| crystal | space group | case | theory | remark | result |
|---|---|---|---|---|---|
| Ca2SnBiN | P4/mmm | - | r2SCAN | - | interband part of Im ε(ω) at a photon energy of 0.5 eV 36; interband part of Im ε(ω) at a photon energy of 0.75 eV 38; interband part of Im ε(ω) at a photon energy of 1 eV 32; interband part of Im ε(ω) at a photon energy of 1.25 eV 27; interband part of Im ε(ω) at a photon energy of 1.5 eV 22; interband part of Im ε(ω) at a photon energy of 2 eV 16 |
| Fe4Pd4Pt | I4/mmm | - | r2SCAN | - | magnetic moment per atom 1.62 μ_B/atom |
| tungsten oxytetrafluoride | I4 | - | r2SCAN | signs depend on the cell's orientation | d33 coefficient for second-harmonic generation -6.45 pm/V; d31 coefficient for second-harmonic generation -1.11 pm/V |
| Ru2Si | Fm-3m | at 8 gigapascals | HSE06 | - | softest optical mode frequency at q = 0 (negative if unstable) 175.7 cm^-1 |
| zinc-blende cadmium oxide | - | for T = 300 K | r2SCAN | - | 50% quantile of the κL-weighted phonon frequency distribution 54 cm^-1; 90% quantile of the κL-weighted phonon frequency distribution 112 cm^-1 |
| Sc3InAl2 | P4/mmm | - | r2SCAN | - | n(Sc 3d) per atom summed over filled states 1.9; Sc 3d-band center vs. EF (occupied states) -1.56 eV; n(In 5s) per atom summed over filled states 1.1; In 5s-band center vs. EF (occupied states) -5.96 eV; n(In 5p) per atom summed over filled states 2.4; In 5p-band center vs. EF (occupied states) -2.67 eV |
| Pd3Zn2 | P4/mmm | - | r2SCAN | - | Drude plasma energy ħΩ_p 6.19 eV; √⟨v_F²⟩ 8.72 ×10⁵ m/s; ρλ 11.7 ×10⁻¹⁶ Ω m²; ωp,min 6.07 eV; maximum plasma frequency 6.44 eV; ρλ product along the best axis 11.4 ×10⁻¹⁶ Ω m² |
| HfSn3S6Se2 | C2 | - | PBEsol | doubtful: the gap is so narrow that the bands may be inverted | me* 0.33 mₑ |
| Rb2UTe4 | I4/mmm | - | r2SCAN+rVV10 | - | volume per atom 44.2 Å³/atom |
| MoZnGa2 | I4/mmm | - | r2SCAN | - | Fermi-level DOS projected onto Mo 4d orbitals (per eV per Mo atom) 0.27; Fermi-level DOS projected onto Zn 3d orbitals (per eV per Zn atom) 0.009; Fermi-level DOS projected onto Ga 4s orbitals (per eV per Ga atom) 0.001; Fermi-level DOS projected onto Ga 4p orbitals (per eV per Ga atom) 0.026 |
| BaZnPF | P4/nmm | - | r2SCAN | - | ΔEf -2.11 eV/atom |
| NbTiPtSe6 | P3m1 | - | rVV10 | - | softest optical mode frequency at q = 0 (negative if unstable) 22.33 cm^-1 |
| Dy3ReO7 | C2221 | for T = 600 K | r2SCAN | - | 50% quantile of the κL-weighted phonon frequency distribution 52 cm^-1; 90% quantile of the κL-weighted phonon frequency distribution 193 cm^-1 |
| non-crystalline Al0.79Si0.21OxNy (N/(N+O) = 0.16) | - | - | r2SCAN with HSE06's shift | a learned potential made the glass | theoretical Tauc gap 5.262 eV; real part of the refractive index at 633 nm 1.727 |
| WTi5ZrN7 | R3m | - | AM05 | doubtful: it includes the strain energy of another functional's geometry | ΔEf -1.56 eV/atom |
| cubic rubidium nickel fluoride | - | - | r2SCAN+U | - | ΔEf -2.65 eV/atom |
| Fe2Pd(P2O7)2 | P21/c | - | r2SCAN+U and HSE06 | - | electronic dielectric constant 3.07; ionic part of the relative permittivity 4.31; optical refractive index 1.75; optical birefringence 0.035; reflectivity below the band gap 0.075; clamped-ion polarisability 26.9 Å³ per formula unit |
| Ag2Sn2Ge3P6 | I-42m | temperature: 300, bands: hse06, carriers: holes, doping: 19 | strained cells' levels (r2SCAN, without spin-orbit coupling) | - | valence-band deformation potential 1.3 eV |
| SrTl2Po2 | R-3m | - | r2SCAN+rVV10 shifted to the HSE06 gap | - | refractive index for 589 nm light polarised normal to the c axis 4.33; c-axis refractive index at 589 nm 3.94 |
| Rb2BrCl | R-3m | - | r2SCAN with spin–orbit coupling | - | split-off energy Δso 0.41 eV; SOC-induced valence-band spin splitting 0.00 meV; valence-band linear Rashba/Dresselhaus spin-splitting coefficient 0.00 eV Å; spin splitting ΔCB 0.00 meV; linear spin-splitting coefficient of the conduction band 0.00 eV Å |
| Mg3PtAl3Ge2 | P-62m | - | r2SCAN | - | mean Bader effective charge QB of Mg 1.62 e; mean Bader effective charge QB of Pt -4.37 e; mean Bader effective charge QB of Al 1.63 e; mean Bader effective charge QB of Ge -2.69 e |
| Na2Sb(SO4)F3 | Cmce | 121Sb nuclear gamma resonance (NGR) spectrum | r2SCAN | - | δ(Sb) relative to InSb -6.38 mm/s; quadrupole coupling eQV_zz at the Sb site 14.00 mm/s; EFG Vzz (Sb) -31.9 ×10²¹ V/m²; quadrupole asymmetry parameter for antimony 0.29 |
| Er4Ni2InGe4 | C2/m | - | r2SCAN | - | DOS at the Fermi level 0.28 per eV per atom |
| CmTeI | Pmmn | - | r2SCAN+rVV10 | - | incompressibility 21 GPa |
| ZrMo | P4/nmm | - | PBEsol | - | ρ0λ along c 12.69 10⁻¹⁶ Ω m² |
| Re7MnB16 | P-6m2 | - | r2SCAN | - | volume per atom 8.9 Å³/atom |
| KSnSb | P3m1 | - | HSE06 | - | theoretical lowest direct bandgap 0.77 eV; density ρ 4.18 g/cm3; energy relative to the most stable decomposition products 16 meV/atom |
| ScPt2 | C2/m | - | r2SCAN | - | interband part of Im ε(ω) at a photon energy of 3 eV 16; interband part of Im ε(ω) at a photon energy of 5 eV 10 |
| ZrNiSi | Pnma | - | r2SCAN | - | stiffness matrix element C11 304 GPa; stiffness matrix element C12 107 GPa; stiffness matrix element C13 97.0 GPa; stiffness matrix element C22 286 GPa; stiffness matrix element C23 130 GPa; stiffness matrix element C33 297 GPa |
| chalcopyrite-type zinc silicon phosphide | - | zinc vacancy | r2SCAN with HSE06 band edges | - | trap level Et − Ev (-/2-) 0.77 eV; trap depth Ec − Et (-/2-) 1.21 eV |
| Mg3Ni9C2P | P-3m1 | - | r2SCAN | - | unscreened plasma energy of the conduction electrons 2.88 eV; unscreened plasma energy (minimum over polarisation directions) 2.51 eV; energy of the lowest-lying plasmon 16.99 eV; negative of the ratio of the real to the imaginary part of the permittivity at 633 nm 0.38; solar energy absorption of an opaque layer 43 %; luminous transmittance of a 10 nm thick film 37 % |
| Y2InS | R-3m | - | r2SCAN+rVV10 | - | lightness (L*) 80; CIE a* -4; CIELAB b* (+ yellow, − blue) 14; colour coordinate C* (CIELAB) 15 |